Simulation summary

Formula; Symmetry; System; Method; Result
orthorhombic Mg2CoRuGe2; Ibam; -; r²SCAN; atomic volume 16.4 Å³ per atom
ZnAs2Te; R3m; -; rev-vdW-DF2; CBM effective mass 0.20 mₑ
rhombohedral CaZrO3; R3c; hole carriers; r2SCAN + spin-orbit coupling; "Seebeck coefficient (1e+18 cm⁻³ doping, 900 K) 910 μV K⁻¹; Seebeck coefficient (1e+19 cm⁻³ doping, 900 K) 712 μV K⁻¹; Seebeck coefficient (1e+20 cm⁻³ doping, 900 K) 514 μV K⁻¹; Seebeck coefficient (1e+21 cm⁻³ doping, 900 K) 316 μV K⁻¹"
tetragonal Pd15Zn4Sb; P4/mmm; -; r²SCAN; total DOS at the Fermi energy calculated with SOC 0.86 per eV per atom
orthorhombic TiGeSi2O8; Immm; biaxially strained by -1.6% in the (001) plane; r²SCAN; "lowest Γ-point phonon frequency excluding acoustic modes (imaginary reported as negative) 122.6 cm⁻¹; orientationally averaged electronic relative permittivity ε_r,∞ 4.322; n_∞ (orientational average) 2.079"
orthorhombic Sc4AuS2; Cmcm; -; r²SCAN; "imaginary part of the dielectric constant due to interband transitions at 0.5 eV 52; imaginary part of the dielectric constant due to interband transitions at 0.75 eV 34; imaginary part of the dielectric constant due to interband transitions at 1 eV 28; imaginary part of the dielectric constant due to interband transitions at 1.25 eV 20; imaginary part of the dielectric constant due to interband transitions at 1.5 eV 18; imaginary part of the dielectric constant due to interband transitions at 2 eV 11"
monoclinic Ag2PbAuCl8; P2/m; -; r2SCAN+rVV10; "size of the spin moment per silver atom with spin-orbit interaction included 0.19 Bohr magnetons; net spin moment with SOC 1.04 μB per formula unit"
monoclinic Bi3FeO7; P2_1; -; r2SCAN+U; "bandgap pressure coefficient α_P -20.6 meV/GPa; calculated band gap volume deformation potential 2.09 eV; calculated dE_g^dir/d ln V 2.09 eV; d ln μ/d ln V of the magnetic moment μ 0.06; inverse volume compressibility 101 GPa"
tetragonal Rb2K2OI2; I4/mmm; V_I center, in the growth regime where the defect forms most readily; r2SCAN+rVV10 with HSE06 band edges; formation energy (E_F = E_g/2) 0.37 eV
trigonal Cs2NaGaCl6; P-3m1; -; r2SCAN + spin-orbit coupling; band gap E_g including spin-orbit coupling (r2SCAN) 3.93 eV
triclinic C15H19AuClN3O; P-1; -; r2SCAN+rVV10; "2p-projected electron count per N site in the occupied bands 3.2; occupied N 2p band centre relative to the VBM -5.44 eV; 1s-projected electron count per H site in the occupied bands 0.7; occupied H 1s band centre relative to the VBM -5.01 eV; 5d-projected electron count per Au site in the occupied bands 9.5; occupied Au 5d band centre relative to the VBM -1.85 eV"
monoclinic FePdCu; C2/m; -; r2SCAN + spin-orbit coupling; "magnetic anisotropy energy density 0.19 MJ/m³; MAE 0.047 meV per magnetic atom; μ₀H_K 0.48 T; κ (magnetic hardness) 0.49; BH_max limit 203 kJ/m³; net spin magnetization 1.01 T"